DFT results

With EAM (force field), we obtain for TaW5 in C2/m a cell volume V of 193.6 Å³ and a number of formula units Z of 2.
With revPBE, we obtain for forsterite (Mg2SiO4) a cell volume V of 307.4 Å³ and a number of formula units Z of 4.
With DFT (r2SCAN), we obtain for Cd2Os2Zr3 in I4/mmm a cell volume V (14 atoms) of 270.8 Å³.
With MACE-MPA-0 (machine-learned potential), we obtain for Pt3Zn3AlPb in Amm2 (remark: doubtful: it relaxed to a cell whose proportions differ from the given one's by over 8%) a cell volume V (Z = 2) of 266.1 Å³ and a volume per atom of 16.63 Å³.